KF3 [Pnnm], temperature: 300 by PET-OMAD, anharmonic (SCPH), at 300 K (on a structure that the potential relaxed and DFT didn't) → vibrational entropy at 300 K from SCPH with a machine-learning potential 137.2 J/(mol K)